| formula | symmetry | case | method | result |
|---|---|---|---|---|
| ScCu8Zn4 | I4/mmm | - | r2SCAN | V_zz(Sc) 0.45 ×10²¹ V/m²; Sc quadrupolar asymmetry parameter η_Q 0.00; absolute value of eQV_zz/h at the scandium nucleus 2.39 MHz; Sc NQR frequency ν_NQR (highest line) 0.512 MHz; V_zz(Zn) -2.79 ×10²¹ V/m²; Zn quadrupolar asymmetry parameter η_Q 0.26 |
| LiZrBi | P4/nmm | on the lattice of ScZrBi | MACE-MPA-0 (machine-learned potential) | lowest optical-branch frequency at the BZ center (negative for an imaginary mode) 54.94 cm⁻¹ |
| YBiMg2O6 | R3 | - | r2SCAN | basal-plane hole effective mass 6.8 mₑ; effective hole mass along the crystallographic c axis 6.8 mₑ |
| AgHgVO4 | C2 | - | r²SCAN + spin-orbit coupling | intrinsic Seebeck coefficient along the direction of highest electrical conductivity at 900 K -54 μV/K; intrinsic S at T = 900 K along the principal axis with the second-largest σ -101 μV/K; Seebeck coefficient S of the undoped material at 900 K along the principal axis of lowest conductivity -578 μV/K |